Simulation summary

La2FeRhTe6 (#12); r²SCAN+rVV10; formation energy per atom: -1.02 eV per atom
Nb2VFe (#123); r2SCAN meta-GGA; PDOS(E_F) of niobium 4d orbitals per eV per atom of Nb: 0.57; PDOS(E_F) of vanadium 3d orbitals per eV per atom of V: 1.13; PDOS(E_F) of iron 3d orbitals per eV per atom of Fe: 0.80